Computed values

Formula; Space group; Case; Functional; Remark; Result
melt-quenched amorphous Al2O3-ZrO2-P2O5-SrO (31.6 mol% ZrO2, 18 mol% SrO and 11.3 mol% P2O5, balance Al2O3); -; -; r2SCAN+rVV10; a learned potential made the glass; "density 3.715 g/cm³; Young's modulus 99.286 GPa; mean coordination of the cations 5.137; mean bond length 1.998 Å; formation energy -3.213 eV/atom"
SnPb2SiO8; No. 12; -; DFT-r2SCAN; -; "density 8.047 g/cm³; mean distance to the nearest neighbour 1.918 Å; lattice constant a 9.345 Å; lattice constant b 6.319 Å; lattice constant c 4.817 Å; β of the conventional cell 90.44 °"
TeSe2; P3m1; -; r2SCAN+D4; -; density 5.69 g/cm³
NbWFe2Co8; P-4m2; 1 + 1 superlattice; DFT-PBEsol; -; "density 10.44 g/cm³; mean distance to the nearest neighbour 2.398 Å; lattice constant a 4.590 Å; lattice constant c 6.495 Å; mean distance from Nb to its 16 nearest neighbours 2.739 Å; mean distance from W to its 16 nearest neighbours 2.706 Å"
BaPr2NiO5; No. 71; -; DFT-r2SCAN; -; "density 6.82 g/cm³; energy above competing phases 5 meV/atom"
Y4CON2; R-3m; -; DFT-PBEsol; -; "density 5.83 g/cm³; energy above competing phases 59 meV/atom; states at Fermi level 0.28 per eV per atom"
ScMg2Ga3; No. 123; -; DFT-r2SCAN; -; density 4.54 g/cm³
SrScHf4Pt4Cu2Sn5Sb; P3m1; -; DFT-r2SCAN; -; "density 10.38 g/cm³; energy above competing phases 53 meV/atom; cohesive energy 5.39 eV/atom"
Sc2Zr2FeRuCo2; No. 107; -; DFT-r2SCAN; -; "density 7.174 g/cm³; mean distance to the nearest neighbour 2.724 Å; lattice constant a 4.492 Å; lattice constant c 12.55 Å; mean distance from Ru to its 14 nearest neighbours 2.926 Å; mean distance from Fe to its 14 nearest neighbours 2.922 Å"
CsLiS2; No. 44; -; DFT-HSE06; -; "density 2.239 g/cm³; mean distance to the nearest neighbour 2.505 Å; lattice constant a 4.173 Å; lattice constant b 7.455 Å; lattice constant c 9.724 Å; mean distance from the Li site to its 6 nearest neighbours 2.881 Å"
Rh2ZnPdBi8; No. 65; -; DFT-r2SCAN; -; "density 10.87 g/cm³; mean distance to the nearest neighbour 2.908 Å"
Zn6SeS5; P31m; -; DFT-r2SCAN; -; "density 4.351 g/cm³; mean distance to the nearest neighbour 2.342 Å; lattice constant a 6.647 Å; lattice constant c 6.298 Å; mean distance from S to its 4 nearest neighbours 2.338 Å; mean distance from Se to its 4 nearest neighbours 2.439 Å"
Sc4Hf3S12; No. 12; -; r2SCAN+D4; -; "density 4.38 g/cm³; energy above competing phases 29 meV/atom"
Sm2CoGa8; No. 123; -; DFT-r2SCAN; -; "density 7.58 g/cm³; energy above competing phases 42 meV/atom; states at Fermi level 0.35 per eV per atom"
amorphous Al72Zr17Si11 oxide; -; -; r2SCAN+rVV10; a learned potential made the glass; "density 3.518 g/cm³; Young's modulus 129.907 GPa; mean coordination of the cations 4.774; mean bond length 1.863 Å; formation energy -3.253 eV/atom"
La3Pt3Sb4; I-43d; -; r2SCAN+rVV10; -; density 9.88 g/cm³
Hf24Ge7O60(CO4); P-42m; -; DFT-r2SCAN; -; "density 9.41 g/cm³; energy above competing phases 38 meV/atom; cohesive energy 7.11 eV/atom"
Zn2ZrS4; No. 58; -; r2SCAN+rVV10; -; "density 4.04 g/cm³; energy above competing phases 23 meV/atom; cohesive energy 4.40 eV/atom"
Y2PdAl; No. 38; -; DFT-r2SCAN; -; "density 5.441 g/cm³; mean distance to the nearest neighbour 2.880 Å; lattice constant a 4.445 Å; lattice constant b 3.832 Å; lattice constant c 11.15 Å; mean distance from Pd to its 2 nearest neighbours 2.711 Å"
AcThO2N; No. 164; -; r2SCAN+rVV10; -; "density 9.88 g/cm³; energy above competing phases 23 meV/atom; cohesive energy 7.24 eV/atom"
amorphous In16P12Te72; -; -; r2SCAN+rVV10; a learned potential made the glass; "density 5.475 g/cm³; Young's modulus 21.561 GPa; mean coordination 2.830; mean bond length 2.778 Å; formation energy -0.043 eV/atom"
melt-quenched amorphous Y0.86La0.08Al0.06O1.5; -; -; r2SCAN+rVV10; a learned potential made the glass; "density 5.167 g/cm³; Young's modulus 115.349 GPa; mean coordination of the cations 6.030; mean bond length 2.278 Å; formation energy -3.766 eV/atom"
Pb4SSeTe2; No. 139; -; DFT-HSE06; -; "density 7.889 g/cm³; mean distance to the nearest neighbour 3.047 Å; lattice constant a 6.334 Å; lattice constant c 25.08 Å"
Tl2CoSnTe4; I-42m; -; DFT-r2SCAN; -; "density 6.992 g/cm³; mean distance to the nearest neighbour 2.878 Å; lattice constant a 8.614 Å; lattice constant c 7.022 Å; mean distance from the Co site to its 4 nearest neighbours 2.645 Å"